{"formula": "LiBaTl4", "sg": "Cmcm", "xc": "r²SCAN", "E_above_hull [meV/atom]": 20, "cohesive energy [eV atom⁻¹]": 2.32, "electronic density of states at the Fermi level N(EF) [per eV per atom]": 0.45, "bare electronic specific heat coefficient γ [mJ/(mol K²)]": 6.30, "density [g/cc]": 9.22, "E_form (SOC) [eV atom⁻¹]": -0.370}
{"formula": "SrSn4Se8", "sg": "R-3m", "xc": "r2SCAN+rVV10", "E_above_hull [meV/atom]": 84, "cohesive energy [eV atom⁻¹]": 3.54, "electronic density of states at the Fermi level N(EF) [per eV per atom]": 0.40, "bare electronic specific heat coefficient γ [mJ/(mol K²)]": 12.3, "density [g/cc]": 5.01, "E_form (SOC) [eV atom⁻¹]": -0.659}
{"formula": "MnPdAs", "sg": "P-62m", "xc": "r²SCAN", "E_above_hull [meV/atom]": 30, "cohesive energy [eV atom⁻¹]": 3.83, "electronic density of states at the Fermi level N(EF) [per eV per atom]": 0.29, "bare electronic specific heat coefficient γ [mJ/(mol K²)]": 2.07, "density [g/cc]": 8.10}
{"formula": "LaNiGa2", "sg": "Cmmm", "xc": "r²SCAN", "E_above_hull [meV/atom]": 0.0, "cohesive energy [eV atom⁻¹]": 4.24, "electronic density of states at the Fermi level N(EF) [per eV per atom]": 0.64, "bare electronic specific heat coefficient γ [mJ/(mol K²)]": 6.04, "density [g/cc]": 7.09}